Calculated properties

Ir (C2/m)
functional: r2SCAN meta-GGA
mean surface energy of the equilibrium shape: 1.97 J/m²
share of the equilibrium shape on its main form of face: 36 %
flatness of the equilibrium shape: 1.48
elongation of the equilibrium shape: 1.11
sphericity of the equilibrium shape: 0.87
formation energy of a 5 nm particle: 0.496 eV per atom

CrTiC₂ (P6₃/mmc)
functional: DFT (PBEsol)
mean surface energy of the equilibrium shape: 2.82 J/m²
share of the equilibrium shape on its main form of face: 44.9 %
flatness of the equilibrium shape: 1
elongation of the equilibrium shape: 1.15
sphericity of the equilibrium shape: 0.95
formation energy of a 5 nm particle: -0.310 eV per atom